Compound	Space group	Functional	Result
Hf3Te2	I4/mmm	r2SCAN+D3(BJ)	cell volume V 246.8 Å³; number of atoms in the cell 10; volume per atom 24.68 Å³
Zr3GeO8	P-43m	PET-OMat-S+D3(BJ) (machine-learned potential)	cell volume V 130.7 Å³; number of atoms in the cell 12
NbHfO4	P-4m2	PET-OMat-S (machine-learned potential)	cell volume V 66.70 Å³; number of formula units Z 1; volume per atom 11.12 Å³
Ni3MnH	P63/mmc	r2SCAN	cell volume V (Z = 2) 94.00 Å³
rutile ZnF2	P42/mnm	PBEsol+D3	cell volume V 68.30 Å³; number of atoms in the cell 6
Al8MoTaTi2	Pm	GAM	cell volume V 184.2 Å³; number of formula units Z 1
MgBaS2O8	R-3	SCAN+rVV10	cell volume V (hexagonal axes, 36 atoms) 442.8 Å³; volume per atom 12.30 Å³
Al3Fe2Te2	P2/m	r2SCAN	cell volume V 300.7 Å³; number of atoms in the cell 14